{"formula": "MgCd3S2Se2", "sg": "R3m", "case": "at 1.5 GPa", "xc": "r2SCAN+D3(BJ)-ATM", "mean electronic relative permittivity": 5.435, "long-wavelength refractive index (mean over directions)": 2.331}